First-principles data

MgB₇ (space group Imma, No. 74), neutral Mg vacancy defect, 4e site (0, 0.25, 0.63), under Mg-rich conditions by r²SCAN → Δμ_tot 0.0 μB